{"formula": "NaInSnSe4", "sg": "I-4", "xc": "r2SCAN+rVV10", "enthalpy of formation [eV/atom]": -0.7}
{"formula": "KIn3F4", "sg": "Pm", "xc": "PBEsol", "enthalpy of formation [eV/atom]": -1.9}
{"formula": "Ag2Al7", "sg": "P-31m", "xc": "r2SCAN", "enthalpy of formation [eV/atom]": 0.0}
{"formula": "CdBeS2", "sg": "I-42d", "xc": "r2SCAN", "enthalpy of formation [eV/atom]": -1.0}
{"formula": "Ba6SiGeO2", "sg": "P4/mmm", "xc": "PBEsol", "enthalpy of formation [eV/atom]": -1.3}
{"formula": "Mg3Pd4Pt3P2", "sg": "Cmmm", "xc": "r2SCAN", "enthalpy of formation [eV/atom]": -0.7}
{"formula": "Hf0.125Ti0.875O2", "sg": "Pbca", "case": "random solid solution", "xc": "r2SCAN", "enthalpy of formation [eV/atom]": -3.4}
{"formula": "YZnGe", "sg": "P63/mmc", "xc": "r2SCAN", "enthalpy of formation [eV/atom]": -0.8}
{"formula": "SrPdAuAl2", "sg": "P4/nmm", "xc": "r2SCAN", "enthalpy of formation [eV/atom]": -0.7}
{"formula": "C10H18N2O8Zn", "sg": "P21/c", "xc": "r2SCAN+rVV10", "enthalpy of formation [eV/atom]": -0.5}
{"formula": "La4InGa3O12", "sg": "P-1", "xc": "PBEsol", "enthalpy of formation [eV/atom]": -2.7}
{"formula": "Ti3PO2", "sg": "P-3m1", "xc": "r2SCAN+rVV10", "enthalpy of formation [eV/atom]": -2.0}